First-principles data

compound; symmetry; case; theory; cubic anharmonic force as a percentage of the harmonic force at classical thermal displacements; four-phonon percentage of the total scattering rate of heat-carrying phonons; coherences' conductivity κ_C as a percentage of total lattice thermal conductivity
BaSrMnSe3; #62; temp. 600 K; r2SCAN+rVV10; 30; 16; 26